Calculated properties

With HSE06 + SOC, we obtain for electrons in AuInTe2 (space group I-42m) a maximum PF/τ at 300 K of 5.5 ×10¹⁰ W/(m K² s), a maximum PF/τ at 600 K of 18 ×10¹⁰ W/(m K² s) and a maximum PF/τ at 900 K of 32 ×10¹⁰ W/(m K² s). Calculations on mobile holes (h⁺) in Ba₃Hf₂O₅S₂ (space group I4/mmm) with HSE06 + SOC yield a maximum PF/τ at 300 K of 40 ×10¹⁰ W/(m K² s), a maximum PF/τ at 600 K of 73 ×10¹⁰ W/(m K² s) and a maximum PF/τ at 900 K of 92 ×10¹⁰ W/(m K² s). With r2SCAN + SOC, we obtain for mobile holes (h⁺) in SrCuScSeS₂ (space group Cmcm) (remark: The undoped crystal's own electrons and holes change the coefficient by 10 μV/K or more up to 10¹⁸ per cm³ at 900 K, and the second set's often at heavier doping and lower temperature too. Those values hang on the gap, and on giving electrons and holes the same relaxation time. r2SCAN usually makes a gap too narrow. HSE06 gives these bands a gap of 1.68 eV) a peak thermoelectric power factor per relaxation time at 300 K for a thermopower magnitude of 100 μV/K or more of 8.7 ×10¹⁰ W/(m K² s). Calculations on holes in Cs3B6H12S4Br (space group P63mc) with r2SCAN + SOC (remark: The holes are so heavy that they may hop rather than move in bands, which the calculation assumes) yield a maximum PF/τ at 300 K of 2.7 ×10¹⁰ W/(m K² s), a maximum PF/τ at 600 K of 2.5 ×10¹⁰ W/(m K² s) and a maximum PF/τ at 900 K of 2.8 ×10¹⁰ W/(m K² s). With r2SCAN + SOC, we obtain for mobile electrons in wittichenite-type Cu₃SbS₃ (remark: The undoped crystal's own electrons and holes change the coefficient by 10 μV/K or more up to 10¹⁸ per cm³ at 900 K, and the second set's often at heavier doping and lower temperature too. Those values hang on the gap, and on giving electrons and holes the same relaxation time. r2SCAN usually makes a gap too narrow. HSE06 gives these bands a gap of 1.93 eV) a maximum PF/τ at 300 K of 13 ×10¹⁰ W/(m K² s), a maximum PF/τ at 600 K of 28 ×10¹⁰ W/(m K² s) and a maximum PF/τ at 900 K of 36 ×10¹⁰ W/(m K² s). Calculations on mobile holes (h⁺) in Rb₂SiAs₂ (space group Ibam) with HSE06 + SOC yield a maximum PF/τ at 300 K of 5.9 ×10¹⁰ W/(m K² s), a maximum PF/τ at 600 K of 16 ×10¹⁰ W/(m K² s) and a maximum PF/τ at 900 K of 23 ×10¹⁰ W/(m K² s). Calculations on holes in Er3AlC (space group Pm-3m) with r2SCAN + SOC (remark: The undoped crystal's own electrons and holes change the coefficient by 10 μV/K or more up to 10²⁰ per cm³ at 300 K, up to 10²¹ at 600 K and up to 10²¹ at 900 K, and the second set's often at heavier doping and lower temperature too. Those values, of which some even have their sign reversed, hang on the overlap, and on giving electrons and holes the same relaxation time. r2SCAN can close a real gap. In the DFT code and without spin-orbit coupling, HSE06 gives these bands no gap) yield a maximum PF/τ at 300 K of 7.5 ×10¹⁰ W/(m K² s), a maximum PF/τ at 600 K of 18 ×10¹⁰ W/(m K² s) and a maximum PF/τ at 900 K of 18 ×10¹⁰ W/(m K² s). With HSE06 + SOC, we obtain for mobile holes (h⁺) in Ba₂CaSeO₆ (space group Fm-3m) a maximum PF/τ at 300 K of 34 ×10¹⁰ W/(m K² s), a maximum PF/τ at 600 K of 54 ×10¹⁰ W/(m K² s) and a maximum PF/τ at 900 K of 61 ×10¹⁰ W/(m K² s).